Computed values

At the PBEsol+DMFT level, orthorhombic Co₃GeNi₃Si₅ [Pmm2, #25] shows a linear specific heat coefficient γ of 32.44 mJ/(mol K²).
According to DFT (r2SCAN), hexagonal Hf₃N₄Sr [P6₃/mmc, #194] has an energy above the convex hull of 14 meV atom⁻¹, a cohesion energy of 6.76 eV atom⁻¹, a DOS(E_F) of 0.20 per eV per atom, a bare Sommerfeld coefficient of 3.76 mJ/(mol K²), a density of 11.02 g/cm³ and a formation energy with SOC of -1.753 eV atom⁻¹.
At the r2SCAN+U level, Cr3Ta8O24 [Pmm2] shows an energy above the convex hull of 51 meV atom⁻¹, a DOS(E_F) of 0.04 per eV per atom, a bare Sommerfeld coefficient of 3.1 mJ/(mol K²), a density of 8.13 g/cm³ and a formation energy with SOC of -2.964 eV atom⁻¹.
At the r2SCAN+rVV10 level, orthorhombic Ba₂CuTe₅Zr [Cmc2₁, #36] shows an energy above the convex hull of 54 meV atom⁻¹, a cohesion energy of 4.28 eV atom⁻¹, a DOS(E_F) of 0.39 per eV per atom, a bare Sommerfeld coefficient of 8.37 mJ/(mol K²), a density of 6.02 g/cm³ and a formation energy with SOC of -1.270 eV atom⁻¹.
According to r2SCAN, harmonic, at constant volume, monoclinic Hf₃O₈Sn [P2, #3] has an isochoric heat capacity at 298 K from r2SCAN harmonic lattice dynamics of 228 J/(mol K).
At the DFT (r2SCAN) level, tetragonal SbZr₃ [I-4, #82] shows an energy above the convex hull of 0.0 meV atom⁻¹, a cohesion energy of 5.48 eV atom⁻¹, a DOS(E_F) of 0.60 per eV per atom, a bare Sommerfeld coefficient of 5.64 mJ/(mol K²), a density of 7.08 g/cm³ and a formation energy with SOC of -0.577 eV atom⁻¹.
At the PET-MAD, harmonic, at constant volume, on a structure that the potential relaxed and DFT didn't level, Cu3SF [P31c] shows a harmonic vibrational heat capacity at T = 298 K using a machine-learning force field (MLFF) of 114.5 J/(mol K).
At the DFT (r2SCAN) level, trigonal Ba₃BiO₉Sn₂ [P-3m1, #164] shows an energy above the convex hull of 23 meV atom⁻¹, a cohesion energy of 4.98 eV atom⁻¹, a DOS(E_F) of 0.08 per eV per atom, a bare Sommerfeld coefficient of 2.9 mJ/(mol K²), a density of 7.41 g/cm³ and a formation energy with SOC of -2.247 eV atom⁻¹.
At the PBEsol+DMFT level, tetragonal PdTi [P4/nmm, #129] shows a linear specific heat coefficient γ of 4.276 mJ/(mol K²).
At the DFT (r2SCAN) level, MnNi14Sb [P4/mmm] shows an energy above the convex hull of 42 meV atom⁻¹, a cohesion energy of 4.47 eV atom⁻¹, a DOS(E_F) of 1.18 per eV per atom, a bare Sommerfeld coefficient of 44.5 mJ/(mol K²), a density of 9.23 g/cm³ and a formation energy with SOC of -0.039 eV atom⁻¹.
At the DFT (r2SCAN) level, tetragonal Al₃PdSc₄ [P4/mmm, #123] shows an energy above the convex hull of 22 meV atom⁻¹, a cohesion energy of 4.46 eV atom⁻¹, a DOS(E_F) of 0.37 per eV per atom, a bare Sommerfeld coefficient of 7.04 mJ/(mol K²) and a density of 4.04 g/cm³.
According to DFT (r2SCAN), rhombohedral CaCuNi₂ [R-3m, #166] has an energy above the convex hull of 2 meV atom⁻¹, a cohesion energy of 3.94 eV atom⁻¹, a DOS(E_F) of 0.62 per eV per atom, a bare Sommerfeld coefficient of 5.84 mJ/(mol K²) and a density of 6.31 g/cm³.